Computed values

With DFT-HSE06, we obtain for the Y 3d5/2 XPS peak of Y3WB7 [Cmcm] a binding energy from the Fermi level of 153.85 eV. With DFT-r2SCAN, we obtain for the B 1s core level of CrB-type VB [Cmcm] (reference: ZrB2, in space group 191) a binding energy from the Fermi level of 187.22 eV, a binding energy shift of -0.68 eV, an initial state part of the shift of -0.58 eV and a screening part of the shift of -0.10 eV. With DFT-r2SCAN, we obtain for the B 1s XPS peak of Pd3B [Pnma] (reference: ZrB2, in space group 191) a binding energy from the Fermi level of 188.55 eV, a binding energy shift of 0.65 eV, an initial state part of the shift of 1.06 eV and a screening part of the shift of -0.42 eV. Calculations on the Ta 4f7/2 XPS peak of Ta3SiN4 [Pm-3m] with DFT-HSE06 yield a binding energy from the Fermi level of 23.89 eV. Calculations on the Hg 4f XPS peak of L10 PtHg (reference: mercury, in space group 166) with DFT-r2SCAN yield a binding energy from the Fermi level of 99.96 eV, a binding energy shift of 0.06 eV, an initial state part of the shift of 0.11 eV and a screening part of the shift of -0.04 eV. Calculations on the Cr 2p XPS peak of chromium tetraboride [Immm] (reference: chromium, in space group 229) with DFT-r2SCAN yield a binding energy from the Fermi level of 574.15 eV, a binding energy shift of -0.11 eV, an initial state part of the shift of -0.31 eV and a screening part of the shift of 0.20 eV. With DFT-r2SCAN, we obtain for the Si 2p core level of B20 CoSi [P213] (reference: silicon, in space group 227) a binding energy from the Fermi level of 99.68 eV, a binding energy shift of 0.89 eV, an initial state part of the shift of 0.94 eV and a screening part of the shift of -0.05 eV. Calculations on the B 1s XPS peak of Fe5Si2B [I4/mcm] (reference: ZrB2, in space group 191) with DFT-r2SCAN yield a binding energy from the Fermi level of 188.20 eV, a binding energy shift of 0.30 eV, an initial state part of the shift of 0.67 eV and a screening part of the shift of -0.37 eV. With DFT-r2SCAN, we obtain for the Te 3d XPS peak of ordered Hg0.75Cd0.25Te [P-43m] (reference: NiTe2, in space group 164) a binding energy from the Fermi level of 572.20 eV, a binding energy shift of -0.42 eV, an initial state part of the shift of -0.82 eV and a screening part of the shift of 0.40 eV. With DFT-HSE06, we obtain for the Mo 3d5/2 XPS peak of WC-type molybdenum phosphide a binding energy from the Fermi level of 226.83 eV. Calculations on the O 1s core level of BaIr2O6 [P-31m] (reference: IrO2, in space group 136) with DFT-r2SCAN yield a binding energy from the Fermi level of 529.10 eV, a binding energy shift of -0.90 eV, an initial state part of the shift of -0.82 eV and a screening part of the shift of -0.07 eV. Calculations on the Pd 3d XPS peak of palladium(II,IV) fluoride [R-3c] (reference: palladium, in space group 225) with DFT-r2SCAN yield a binding energy from the Fermi level of 336.32 eV, a binding energy shift of 1.24 eV, an initial state part of the shift of 1.76 eV and a screening part of the shift of -0.52 eV. With DFT-r2SCAN, we obtain for the B 1s core level of MnB4 [Pnnm] (reference: ZrB2, in space group 191) a binding energy from the Fermi level of 188.27 eV, a binding energy shift of 0.37 eV, an initial state part of the shift of 0.31 eV and a screening part of the shift of 0.06 eV. Calculations on the As 3d core level of TiAs [P63/mmc] (reference: arsenic, in space group 166) with DFT-r2SCAN yield a binding energy from the Fermi level of 40.49 eV, a binding energy shift of -1.21 eV, an initial state part of the shift of -1.17 eV and a screening part of the shift of -0.05 eV. With DFT-r2SCAN, we obtain for the Sn 3d XPS peak of chalcopyrite cadmium tin arsenide [I-42d] (reference: white tin, in space group 141) a binding energy from the Fermi level of 485.48 eV, a binding energy shift of 0.58 eV, an initial state part of the shift of 0.16 eV and a screening part of the shift of 0.42 eV.